Simulation summary

r²SCAN run on In₃Na₃O₈Sn (R3̄m) finished: closest Sn–O contact distance = 2.08 Å, closest In–O contact distance = 2.19 Å, closest Na–O contact distance = 2.44 Å
r²SCAN run on LaSi5 (C2/m) finished: shortest Si–Si bond length = 2.33 Å, closest La–Si contact distance = 3.11 Å
r²SCAN run on Bi₂MoO₈Pa (Cmmm) finished: closest Mo–O contact distance = 1.83 Å, closest Pa–O contact distance = 2.17 Å, closest Bi–O contact distance = 2.24 Å
r2SCAN+rVV10 run on (H₃O)SbBr₆·2H₂O (P2₁/c) finished: closest O–H contact distance = 0.97 Å, closest H–Br contact distance = 2.39 Å, closest Sb–Br contact distance = 2.57 Å
r²SCAN run on L10 MnIr (P4/mmm) finished: closest Mn–Ir contact distance = 2.65 Å
r2SCAN+rVV10 run on C₂₄H₂₈N₂O₆ (P1̄) finished: closest H–O contact distance = 0.99 Å, closest H–N contact distance = 1.01 Å, closest C–H contact distance = 1.08 Å, closest C–O contact distance = 1.25 Å, shortest C–C bond length = 1.38 Å
r²SCAN run on MoPt₉Sn₂ (P4/mmm) finished: closest Mo–Pt contact distance = 2.76 Å, shortest Pt–Pt bond length = 2.76 Å, closest Pt–Sn contact distance = 2.82 Å
r2SCAN+rVV10 run on Al₂Ba₂LaP₄ (C2/m) finished: closest Al–P contact distance = 2.34 Å, closest La–P contact distance = 2.96 Å, closest Ba–P contact distance = 3.26 Å
r²SCAN run on EuMgCdP2 (P3m1) finished: closest Cd–P contact distance = 2.61 Å, closest Mg–P contact distance = 2.61 Å, closest Eu–P contact distance = 3.04 Å
r²SCAN run on InPd₂Sr₂ (C2/c) finished: closest Pd–In contact distance = 2.75 Å, closest Sr–Pd contact distance = 3.22 Å
r²SCAN run on Sb₂Zr (I4/mcm) finished: shortest Sb–Sb bond length = 2.84 Å, closest Zr–Sb contact distance = 3.05 Å
r²SCAN run on Cl₃O₁₀Se₂Yb₅ (C2/m) finished: closest Se–O contact distance = 1.65 Å, closest Yb–O contact distance = 2.15 Å, closest Yb–Cl contact distance = 2.77 Å
r²SCAN run on Na3LiCr2S6 (C2/m) finished: closest Cr–S contact distance = 2.39 Å, closest Li–S contact distance = 2.59 Å, closest Na–S contact distance = 2.71 Å
r²SCAN run on LaPtAl6 (P4/mmm) finished: shortest Al–Al bond length = 2.51 Å, closest Pt–Al contact distance = 2.56 Å, closest La–Al contact distance = 3.30 Å
r²SCAN run on Al₂Ni₅Sc (I4/mmm) finished: closest Ni–Al contact distance = 2.43 Å, shortest Ni–Ni bond length = 2.63 Å, closest Sc–Ni contact distance = 2.63 Å
r²SCAN run on CeIr₂Sn₂ (P4/nmm) finished: closest Ir–Sn contact distance = 2.57 Å, closest Ce–Ir contact distance = 3.40 Å